Simulation summary

According to r²SCAN, KLuS2 (R-3m) has a r.m.s. amplitude of thermal vibration of K along the c-axis at T = 298 K of 0.109 Å, an rms displacement of K perpendicular to c at 298 K of 0.123 Å, a r.m.s. amplitude of thermal vibration of Lu along the c-axis at T = 298 K of 0.091 Å, an rms displacement of Lu perpendicular to c at 298 K of 0.080 Å, a r.m.s. amplitude of thermal vibration of S along the c-axis at T = 298 K of 0.090 Å and an rms displacement of S perpendicular to c at 298 K of 0.087 Å.

According to r2SCAN+rVV10, köttigite (Zn3(AsO4)2·8H2O) has an rms vibrational amplitude of As in the a direction at 298 K of 0.074 Å, a r.m.s. amplitude of vibration of arsenic parallel to the b axis at 298 K of 0.088 Å, a r.m.s. amplitude of thermal vibration of As along the c-axis at T = 298 K of 0.073 Å, an rms vibrational amplitude of O in the a direction at 298 K of 0.110 Å, a r.m.s. amplitude of vibration of oxygen parallel to the b axis at 298 K of 0.109 Å and a r.m.s. amplitude of thermal vibration of O along the c-axis at T = 298 K of 0.102 Å.

According to r²SCAN, rhombohedral B4C has a r.m.s. amplitude of thermal vibration of B along the c-axis at T = 298 K of 0.056 Å, an rms displacement of B perpendicular to c at 298 K of 0.056 Å, a r.m.s. amplitude of thermal vibration of C along the c-axis at T = 298 K of 0.054 Å and an rms displacement of C perpendicular to c at 298 K of 0.058 Å.

According to r2SCAN+rVV10, As1 Ca1 Mg1 Sb1 Sr1 (Cmc2_1) has an rms vibrational amplitude of Mg in the a direction at 298 K of 0.097 Å, a r.m.s. amplitude of vibration of magnesium parallel to the b axis at 298 K of 0.101 Å, a r.m.s. amplitude of thermal vibration of Mg along the c-axis at T = 298 K of 0.114 Å, an rms vibrational amplitude of Sb in the a direction at 298 K of 0.090 Å, a r.m.s. amplitude of vibration of antimony parallel to the b axis at 298 K of 0.097 Å and a r.m.s. amplitude of thermal vibration of Sb along the c-axis at T = 298 K of 0.096 Å.

According to r2SCAN+rVV10, Cs1 K1 S2 Se1 Si1 (C2/m) has an rms vibrational amplitude of S in the a direction at 298 K of 0.162 Å, a r.m.s. amplitude of vibration of sulfur parallel to the b axis at 298 K of 0.140 Å and a r.m.s. amplitude of thermal vibration of S along the c-axis at T = 298 K of 0.180 Å.

According to r²SCAN, Na3AlP2 (Ibam) has an rms vibrational amplitude of P in the a direction at 298 K of 0.108 Å, a r.m.s. amplitude of vibration of phosphorus parallel to the b axis at 298 K of 0.109 Å and a r.m.s. amplitude of thermal vibration of P along the c-axis at T = 298 K of 0.105 Å.

According to r²SCAN, DyAl3(BO3)4 (R32) has a r.m.s. amplitude of thermal vibration of Dy along the c-axis at T = 298 K of 0.070 Å, an rms displacement of Dy perpendicular to c at 298 K of 0.072 Å, a r.m.s. amplitude of thermal vibration of Al along the c-axis at T = 298 K of 0.061 Å, an rms displacement of Al perpendicular to c at 298 K of 0.057 Å, a r.m.s. amplitude of thermal vibration of B along the c-axis at T = 298 K of 0.070 Å and an rms displacement of B perpendicular to c at 298 K of 0.059 Å.

At the r2SCAN+U level, F6 Fe1 Sc1 (R-3) shows a r.m.s. amplitude of thermal vibration of Fe along the c-axis at T = 298 K of 0.076 Å, an rms displacement of Fe perpendicular to c at 298 K of 0.079 Å, a r.m.s. amplitude of thermal vibration of Sc along the c-axis at T = 298 K of 0.077 Å, an rms displacement of Sc perpendicular to c at 298 K of 0.080 Å, a r.m.s. amplitude of thermal vibration of F along the c-axis at T = 298 K of 0.124 Å and an rms displacement of F perpendicular to c at 298 K of 0.119 Å.

At the r2SCAN+rVV10 level, Cd1 Hg1 Mg2 Se4 (I-42m) shows a r.m.s. amplitude of thermal vibration of Se along the c-axis at T = 298 K of 0.125 Å and an rms displacement of Se perpendicular to c at 298 K of 0.126 Å.

According to r2SCAN+rVV10, As4 Be1 Cd1 Sn2 (I-4) has a r.m.s. amplitude of thermal vibration of Be along the c-axis at T = 298 K of 0.108 Å, an rms displacement of Be perpendicular to c at 298 K of 0.110 Å, a r.m.s. amplitude of thermal vibration of Cd along the c-axis at T = 298 K of 0.117 Å, an rms displacement of Cd perpendicular to c at 298 K of 0.117 Å, a r.m.s. amplitude of thermal vibration of Sn along the c-axis at T = 298 K of 0.095 Å and an rms displacement of Sn perpendicular to c at 298 K of 0.099 Å.

According to r²SCAN, Na1 O6 Sr3 Ta1 (R-3c) has a r.m.s. amplitude of thermal vibration of Na along the c-axis at T = 298 K of 0.076 Å, an rms displacement of Na perpendicular to c at 298 K of 0.111 Å, a r.m.s. amplitude of thermal vibration of Sr along the c-axis at T = 298 K of 0.078 Å, an rms displacement of Sr perpendicular to c at 298 K of 0.079 Å, a r.m.s. amplitude of thermal vibration of Ta along the c-axis at T = 298 K of 0.060 Å and an rms displacement of Ta perpendicular to c at 298 K of 0.060 Å.

According to r²SCAN, Ba1 Cu2 S2 (I4/mmm) has a r.m.s. amplitude of thermal vibration of Ba along the c-axis at T = 298 K of 0.124 Å, an rms displacement of Ba perpendicular to c at 298 K of 0.100 Å, a r.m.s. amplitude of thermal vibration of Cu along the c-axis at T = 298 K of 0.133 Å, an rms displacement of Cu perpendicular to c at 298 K of 0.135 Å, a r.m.s. amplitude of thermal vibration of S along the c-axis at T = 298 K of 0.096 Å and an rms displacement of S perpendicular to c at 298 K of 0.096 Å.

According to r²SCAN, Sr2Cu2TeO6Br2 (P21/c) has an rms vibrational amplitude of Te in the a direction at 298 K of 0.085 Å, a r.m.s. amplitude of vibration of tellurium parallel to the b axis at 298 K of 0.057 Å, a r.m.s. amplitude of thermal vibration of Te along the c-axis at T = 298 K of 0.063 Å, an rms vibrational amplitude of Br in the a direction at 298 K of 0.117 Å, a r.m.s. amplitude of vibration of bromine parallel to the b axis at 298 K of 0.116 Å and a r.m.s. amplitude of thermal vibration of Br along the c-axis at T = 298 K of 0.165 Å.

According to r²SCAN, Mn1 N3 Sr3 (P6_3/m) has a r.m.s. amplitude of thermal vibration of Sr along the c-axis at T = 298 K of 0.084 Å, an rms displacement of Sr perpendicular to c at 298 K of 0.095 Å, a r.m.s. amplitude of thermal vibration of Mn along the c-axis at T = 298 K of 0.077 Å, an rms displacement of Mn perpendicular to c at 298 K of 0.077 Å, a r.m.s. amplitude of thermal vibration of N along the c-axis at T = 298 K of 0.098 Å and an rms displacement of N perpendicular to c at 298 K of 0.096 Å.

At the r2SCAN+U level, Magnéli phase V5O9 shows an rms vibrational amplitude of V in the a direction at 298 K of 0.065 Å, a r.m.s. amplitude of vibration of vanadium parallel to the b axis at 298 K of 0.061 Å, a r.m.s. amplitude of thermal vibration of V along the c-axis at T = 298 K of 0.061 Å, an rms vibrational amplitude of O in the a direction at 298 K of 0.075 Å, a r.m.s. amplitude of vibration of oxygen parallel to the b axis at 298 K of 0.074 Å and a r.m.s. amplitude of thermal vibration of O along the c-axis at T = 298 K of 0.074 Å.

According to r²SCAN, Al1 O4 V1 (Cmcm) has an rms vibrational amplitude of Al in the a direction at 298 K of 0.066 Å, a r.m.s. amplitude of vibration of aluminum parallel to the b axis at 298 K of 0.067 Å, a r.m.s. amplitude of thermal vibration of Al along the c-axis at T = 298 K of 0.061 Å, an rms vibrational amplitude of V in the a direction at 298 K of 0.054 Å, a r.m.s. amplitude of vibration of vanadium parallel to the b axis at 298 K of 0.057 Å and a r.m.s. amplitude of thermal vibration of V along the c-axis at T = 298 K of 0.063 Å.